First-principles data

Task: estimate the DFT (r2SCAN) result for Y3Mg2Pd2 (Cmmm).
Answer: ρλ product along the least favorable axis 26.2 ×10⁻¹⁶ Ω m² and current spin polarisation P -12 %

Q: What does DFT (r2SCAN) give for SrPd$_2$Al$_9$ intermetallic (P6/mmm)?
A: The ρλ product along the least favorable axis is 21.1 ×10⁻¹⁶ Ω m².

Task: estimate the DFT (r2SCAN) result for Sc$_2$BC$_2$ (I4/mmm).
Answer: ρλ product along the least favorable axis 20.6 ×10⁻¹⁶ Ω m²

Task: estimate the DFT (r2SCAN) result for Sr$_4$AgZn intermetallic (P4/mmm).
Answer: ρλ product along the least favorable axis 19.1 ×10⁻¹⁶ Ω m²